Computed values

With r²SCAN+U, we obtain for CuNiFeF6 (P42nm) (temperature: 300 K) a force from third-order IFCs as % of that from second-order IFCs at classical thermal displacements of 22, a four-phonon percentage of the total scattering rate of heat-carrying phonons of 14 and a 100 × κC/(κP + κC) of 19. With r²SCAN, we obtain for BeHg3S2Se2 (Fmm2) (-2% biaxial strain parallel to (001)) a lowest ω_opt(Γ) (< 0 if imaginary) of 18.68 cm-1. With r²SCAN, we obtain for BaGaSnH (P3m1) a maximum e33 over all directions of 0.46 C/m², a maximum longitudinal piezoelectric strain constant of 11.1 pC/N, a max. shear d coefficient of 11.1 pC/N, an absolute value of the hydrostatic piezoelectric charge coefficient of 3.5 pC/N, a largest longitudinal piezoelectric voltage constant of 74.6 mV m/N and a maximum thickness-mode electromechanical coupling coefficient k_t² of 2.6 %. With r²SCAN, we obtain for Sc2ZnSn2 (P4/mbm) a nearest-neighbour bond length d(Zn–Sn) of 2.76 Å and a nearest-neighbour bond length d(Sc–Sn) of 2.90 Å. With r²SCAN, we obtain for YScMn2Si2 (P4mm) a CIELAB lightness of 75, a CIE a* of 0.00, a b* coordinate in CIELAB colour space of 4 and a CIELAB chroma of 4. With r²SCAN, we obtain for NaNO2 (Imm2) a root mean square displacement (RMSD) of Na along the crystallographic a axis at 298 K of 0.158 Å, an rms displacement u_rms of Na along [010] at T = 298 K of 0.134 Å, a u_rms,∥c(Na, 298 K) of 0.138 Å, a root mean square displacement (RMSD) of N along the crystallographic a axis at 298 K of 0.172 Å, an rms displacement u_rms of N along [010] at T = 298 K of 0.128 Å and a u_rms,∥c(N, 298 K) of 0.126 Å. Calculations on La2Pd9Bi (P4/mmm) with r²SCAN yield a maximum ρλ over the transport axes of 53.1 ×10⁻¹⁶ Ω m². Calculations on W substituting for V in Hf2VN3 (P-3m1) (1 in 4) with r²SCAN (remark: doubtful) yield a density of states within about 0.4 eV of the Fermi energy of 0.509 states/eV per atom. Calculations on BeGeSb2 (I-42d) with HSE06 yield a calculated E_gap of 0.52 eV. Calculations on Ca2PuTe3 (Immm) with r²SCAN+rVV10 yield an average volume of calcium atoms by Bader partitioning of 14.8 Å3, an average volume of plutonium atoms by Bader partitioning of 24.5 Å3 and an average volume of tellurium atoms by Bader partitioning of 46.1 Å3. With r²SCAN + spin-orbit coupling, we obtain for positive charge carriers (holes) in pyrite-type PbO2 (remark: The undoped crystal's own electrons and holes change the coefficient by 10 μV/K or more up to 10²¹ per cm³ at 300 K, up to 10²¹ at 600 K and up to 10²¹ at 900 K, and the second set's often at heavier doping and lower temperature too. Those values, of which some even have their sign reversed, hang on the overlap, and on giving electrons and holes the same relaxation time. r2SCAN can close a real gap. HSE06 gives these bands no gap) a Seebeck coefficient α for a doping density of 1e+18/cm³ at 900 K of -42 μV K⁻¹, a Seebeck coefficient α for a doping density of 1e+19/cm³ at 900 K of -40 μV K⁻¹, a Seebeck coefficient α for a doping density of 1e+20/cm³ at 900 K of -27 μV K⁻¹ and a Seebeck coefficient α for a doping density of 1e+21/cm³ at 900 K of 91 μV K⁻¹. Calculations on BaScPuO6 (P-31c) with r²SCAN yield a K/G of 2.54, a longitudinal speed of sound of 4.63 km/s, a transverse acoustic velocity of 2.35 km/s, a Debye sound velocity vD of 2.63 km/s, a θ_Debye of 307 K and a minimum phonon thermal conductivity of 0.80 W/m·K. Calculations on Cu2NiTiO4 (Pbcm) with r²SCAN+U yield a maximum local magnetic moment of 1.67 μ_B, a magnetisation μ0M of 0.00 T and an energetic preference for ferromagnetism over the lowest-lying alternative ordering of -3 meV per magnetic atom. With r²SCAN, we obtain for Si19Te8 (R3c) an electron effective mass of 0.28 m_e. Calculations on ordered TiS1.25Te0.75 (P3m1) (+1.2% [11-20] uniaxial strain) with r²SCAN+D3(BJ)-ATM yield a cell volume per atom of 22.7 Å^3/atom. Calculations on Ca3Hf5C5O3 (P4/mmm) with r²SCAN yield a bulk elastic modulus of 180 GPa.